Simulation summary

Na2NiP2 (Cmcm) by r2SCAN+rVV10 → magnetic moment 0.00 μB/formula unit